First-principles data

r2SCAN+rVV10 predicts that BiTiSbO6 in P312 has a conventional cell volume of 116.5 Å³, a number of atoms in the cell of 9 and a volume per atom of 12.94 Å³.

r2SCAN meta-GGA predicts that Pd5Cu3 in P4/mmm has a conventional cell volume (Z = 1) of 109.5 Å³.

r2SCAN+rVV10 gives CsSc20S22 in Pmm2 a unit cell volume of 831.2 Å³, a number of formula units Z of 1 and a volume per atom of 19.33 Å³.

r2SCAN meta-GGA gives CSi9 in I-4 a cell volume (20 atoms) of 353.0 Å³.

r2SCAN meta-GGA predicts that CaMgGe in Pnma has a unit-cell volume of 277.4 Å³ and a number of atoms in the cell of 12.

r2SCAN+rVV10 predicts that K2MgBr4 in Cmmm has a volume of the conventional unit cell (14 atoms) of 505.0 Å³ and a volume per atom of 36.07 Å³.

r2SCAN meta-GGA gives Ga4AlPAs4 in Imm2 a cell volume of 445.1 Å³, a number of formula units Z of 2 and a volume per atom of 22.25 Å³.

DFT (PBEsol) gives NaBaCdBi in P4/nmm a volume of the conventional unit cell of 257.9 Å³ and a number of formula units Z of 2.

DFT (PBE) predicts that TiOSe in Pmmn has a volume of the conventional unit cell of 114.3 Å³, a number of formula units Z of 2 and a volume per atom of 19.05 Å³.

DFT (PBEsol) gives Sn2P2TeSe in Imm2 a unit cell volume of 297.5 Å³ and a number of formula units Z of 2.

r2SCAN meta-GGA predicts that HfSc3Ta4Ga4 in I4mm has a unit cell volume (24 atoms) of 460.2 Å³ and a volume per atom of 19.18 Å³.

DFT-LDA predicts that Ti3S2Te4 in P3m1 has a conventional cell volume of 202.6 Å³, a number of atoms in the cell of 9 and a volume per atom of 22.52 Å³.

WC predicts that Hg2Zn3S2Se3 in Imm2 has a volume of the unit cell (20 atoms) of 477.7 Å³.

r2SCAN meta-GGA predicts that MgZr3N in Pm-3m has a volume of the conventional unit cell of 92.25 Å³ and a number of atoms in the cell of 5.

HSE06+D3 predicts that ordered MoSe0.5S1.5 in P3m1 has a unit-cell volume of 102.9 Å³ and a number of atoms in the cell of 6.

MACE-MPA-0 (machine-learned potential) gives Nb3Ni2 in I4/mmm a volume of the conventional unit cell of 153.0 Å³, a number of atoms in the cell of 10 and a volume per atom of 15.30 Å³.